Computed values

## AlCu<sub>2</sub>Ca in P6<sub>3</sub>/mmc
PET-OMAD-S (machine-learned potential) results
cell volume: 149.5 Å³
number of atoms in the cell: 8
volume per atom: 18.69 Å³